First-principles data

Task: estimate the r²SCAN result for monoclinic Mg$_3$NiSi$_3$ (C2/m).
Answer: worst-axis ρ$_{0λ}$ 26.5 ×10⁻¹⁶ Ω m²

Task: estimate the r²SCAN result for monoclinic ZrTi$_2$NiPd$_3$As$_4$ (Pm).
Answer: worst-axis ρ$_{0λ}$ 157 ×10⁻¹⁶ Ω m²